DFT results

Crystal  Space group  Case  Method  r2SCAN mean-field band gap underlying one-shot GW [eV]
orthorhombic CsLuCdTe₃  Cmcm, orthorhombic  -  derived from DFT (r2SCAN)  1.92
trigonal Sr₅Nb₄O₁₅  P-3c1, trigonal  -  derived from DFT (r2SCAN)  3.47
cubic MgMo₂O₄  Fd-3m, cubic  start: r²SCAN  DFT (r2SCAN)  1.49
Cs4Ag2VPS8  C2  start: r²SCAN  derived from DFT (r2SCAN)  1.69